KRbLiHgF6 in P42/mmc / GGA-PBEsol / conventional cell volume: 296.0 Å³ / number of atoms in the cell: 20
Ca2AlMoO6 in P2_1/c, monoclinic / r²SCAN+U / conventional cell volume (20 atoms): 218.2 Å³
Sc3GaO in P63/mmc / r²SCAN+rVV10 / conventional cell volume (Z = 2): 164.2 Å³ / volume per atom: 16.42 Å³
RbAs2Se4 in P-1, triclinic / r²SCAN+rVV10 / conventional cell volume: 383.9 Å³ / number of atoms in the cell: 14 / volume per atom: 27.42 Å³
wurtzite AlAs / GGA-PBE / conventional cell volume (Z = 2): 93.98 Å³
BaAl2Si2 in I4/mmm, tetragonal / r²SCAN / conventional cell volume: 230.1 Å³ / number of atoms in the cell: 10
Ag2S in Cmcm, orthorhombic / GGA-PBEsol / conventional cell volume (Z = 4): 231.8 Å³ / volume per atom: 19.32 Å³
Zr4Fe2Pd2Bi3Sb in C2, monoclinic / PET-OMat-S (machine-learned potential) / conventional cell volume: 509.8 Å³ / number of formula units Z: 2
Ga2AlP3 in P3m1, trigonal / GGA-PBEsol / conventional cell volume (6 atoms): 121.4 Å³
BaSrPb2Se4 in P2/m / PET-MAD-S 1.6 (machine-learned potential) / conventional cell volume: 253.0 Å³ / number of atoms in the cell: 8
CoLa2MnO6 in R-3 / WC / conventional cell volume (hexagonal axes, 30 atoms): 341.3 Å³
KAlSbH in R3m, rhombohedral / PET-MAD-S 1.6 (machine-learned potential) / conventional cell volume (hexagonal axes): 313.0 Å³ / number of formula units Z: 3
BiSb in R3m, rhombohedral / GGA-PBEsol / conventional cell volume (hexagonal axes, 6 atoms): 194.2 Å³ / volume per atom: 32.36 Å³
NaInF4 in R-3m, rhombohedral / PET-MAD-S 1.6 (machine-learned potential) / conventional cell volume (hexagonal axes, 18 atoms): 228.4 Å³
Ta3Ru3Cu4 in P3m1, trigonal / GGA-PBEsol / conventional cell volume: 141.7 Å³ / number of formula units Z: 1
K2SnI6 in P21/c / PBEsol+D3(BJ) / conventional cell volume: 660.6 Å³ / number of atoms in the cell: 18
SnGe3C6 in I-4m2 / GGA-PBEsol / conventional cell volume: 226.8 Å³ / number of formula units Z: 2
Gd7Ti8O26 in P1, triclinic / r²SCAN+U / conventional cell volume (41 atoms): 534.6 Å³
PbSn7O16 in P2, monoclinic / r²SCAN+rVV10 / conventional cell volume: 287.5 Å³ / number of formula units Z: 1 / volume per atom: 11.98 Å³
Mg2IrAu in P4/mmm / r²SCAN / conventional cell volume (Z = 1): 63.16 Å³
Al3Ge2 in P4_132, cubic / r²SCAN / conventional cell volume (20 atoms): 363.8 Å³
A15 Nb3Ge in Pm-3n, cubic / HSEsol / conventional cell volume (Z = 2): 132.1 Å³ / volume per atom: 16.51 Å³
CaZr2Pt3 in P4/mmm, tetragonal / r²SCAN / conventional cell volume (6 atoms): 120.4 Å³ / volume per atom: 20.07 Å³
zinc blende CuI / SevenNet-0 (machine-learned potential) / conventional cell volume: 221.8 Å³ / number of formula units Z: 4
TiNb4Mo in F-43m, cubic / r²SCAN / conventional cell volume: 435.6 Å³ / number of atoms in the cell: 24 / volume per atom: 18.15 Å³
La2RhTaO7 in Imma, orthorhombic / r²SCAN / conventional cell volume (Z = 4): 591.8 Å³
double perovskite Cs2NaBiCl6 / r²SCAN+rVV10 / conventional cell volume (Z = 4): 1248 Å³ / volume per atom: 31.20 Å³
In5P3Te3 in Pmm2, orthorhombic / HSE / conventional cell volume: 332.5 Å³ / number of formula units Z: 1
Zr2NiSi2 in P4/mbm, tetragonal / PET-OMat-S (machine-learned potential) / conventional cell volume: 162.2 Å³ / number of atoms in the cell: 10
GeSiN2S in Cm, monoclinic / GGA-PBE / conventional cell volume (Z = 4): 302.6 Å³
RuPt in Pm-3m, cubic / PET-OMAD-S (machine-learned potential) / conventional cell volume (2 atoms): 29.06 Å³
SrAg5In in I-4m2, tetragonal / r²SCAN / conventional cell volume: 293.7 Å³ / number of atoms in the cell: 14 / volume per atom: 20.98 Å³